Simulation summary

Crystal & Symmetry & Functional & Result \\
\hline
LiAg$_{2}$ScF$_{6}$ & P2$_{1}$/c & r2SCAN shifted to the HSE06 gap & refractive index at long wavelengths 1.62; electronic permittivity 2.62; refractive index at 589 nm 1.63; birefringence at long wavelengths 0.003; birefringence at 589 nm 0.003; Abbe number 60 \\
Na$_{3}$Ca$_{2}$PaS$_{6}$ & C2/m & r2SCAN shifted to the HSE06 gap & refractive index at long wavelengths 2.13; electronic permittivity 4.56; refractive index at 589 nm 2.23; birefringence at long wavelengths 0.067; birefringence at 589 nm 0.080; Abbe number 16 \\
NaPbCl$_{3}$ & Cmcm & r2SCAN+rVV10 shifted to the HSE06 gap & refractive index at long wavelengths 1.93; electronic permittivity 3.72; refractive index at 589 nm 1.99; birefringence at long wavelengths 0.030; birefringence at 589 nm 0.030; Abbe number 23 \\
K$_{2}$TlSbCl$_{6}$ & R3 & r2SCAN+rVV10 shifted to the HSE06 gap & refractive index at long wavelengths 1.90; electronic permittivity 3.61; refractive index at 589 nm 1.99; birefringence at long wavelengths 0.026; birefringence at 589 nm 0.030; Abbe number 13 \\
C$_{12}$H$_{8}$O$_{4}$Pb & C2/c & r2SCAN+rVV10 shifted to the HSE06 gap & refractive index at long wavelengths 2.04; electronic permittivity 4.14; refractive index at 589 nm 2.24; birefringence at long wavelengths 0.649; birefringence at 589 nm 0.961; Abbe number 4.7 \\
Ba3Se2S & P-3m1 & r2SCAN+rVV10 shifted to the HSE06 gap & refractive index at long wavelengths 2.16; electronic permittivity 4.67; refractive index at 589 nm 2.28; birefringence at long wavelengths 0.002; birefringence at 589 nm 0.002; Abbe number 12 \\
CsKCdH$_{4}$ & Cmcm & r2SCAN shifted to the HSE06 gap & refractive index at long wavelengths 1.71; electronic permittivity 2.94; refractive index at 589 nm 1.76; birefringence at long wavelengths 0.020; birefringence at 589 nm 0.021; Abbe number 21 \\
Co$_{6}$OF$_{11}$ & Amm2 & r2SCAN+U shifted to the HSE06 gap & refractive index at long wavelengths 1.68; electronic permittivity 2.81; refractive index at 589 nm 1.74; birefringence at long wavelengths 0.243; birefringence at 589 nm 0.353; Abbe number 9.6 \\
Na2TlRhO4 & P2/m & r2SCAN shifted to the HSE06 gap & refractive index at long wavelengths 2.32; electronic permittivity 5.38; refractive index at 589 nm 2.50; birefringence at long wavelengths 0.409; birefringence at 589 nm 0.583; onset of direct absorption at 1 per μm 2.73 eV \\
CuCoF$_{5}$ & Immm & r2SCAN+U shifted to the HSE06 gap & refractive index at long wavelengths 1.79; electronic permittivity 3.20; refractive index at 589 nm 1.93; birefringence at long wavelengths 0.526; birefringence at 589 nm 0.761; onset of direct absorption at 1 per μm 3.17 eV \\
K$_{2}$Sc$_{2}$NpSe$_{6}$ & C2/m & r2SCAN+rVV10 shifted to the HSE06 gap & refractive index at long wavelengths 2.36; electronic permittivity 5.58; refractive index at 589 nm 2.56; birefringence at long wavelengths 0.254; birefringence at 589 nm 0.384; onset of direct absorption at 1 per μm 2.59 eV \\
Na2PbPaCl8 & P2/m & r2SCAN+rVV10 shifted to the HSE06 gap & refractive index at long wavelengths 1.72; electronic permittivity 2.95; refractive index at 589 nm 1.74; birefringence at long wavelengths 0.072; birefringence at 589 nm 0.079; Abbe number 40 \\
H2BOF3 & P21/c & r2SCAN+rVV10 shifted to the HSE06 gap & refractive index at long wavelengths 1.37; electronic permittivity 1.87; refractive index at 589 nm 1.37; birefringence at long wavelengths 0.028; birefringence at 589 nm 0.028; Abbe number 150 \\
PbV$_{6}$O$_{11}$ & Cc & r2SCAN+U shifted to the HSE06 gap & refractive index at long wavelengths 2.71; electronic permittivity 7.35; refractive index at 589 nm 3.04; birefringence at long wavelengths 0.160; birefringence at 589 nm 0.219; onset of direct absorption at 1 per μm 1.70 eV \\
K$_{2}$Pd$_{3}$Te$_{4}$ & Fmmm & r2SCAN+rVV10 shifted to the HSE06 gap & refractive index at long wavelengths 3.34; electronic permittivity 11.2; refractive index at 589 nm 4.03; birefringence at long wavelengths 0.601; birefringence at 589 nm 0.901; onset of direct absorption at 1 per μm 0.97 eV \\
CeCuInS$_{3}$ & Cmcm & r2SCAN shifted to the HSE06 gap & refractive index at long wavelengths 3.01; electronic permittivity 9.06; refractive index at 589 nm 3.65; birefringence at long wavelengths 0.314; birefringence at 589 nm 1.041; onset of direct absorption at 1 per μm 1.40 eV \\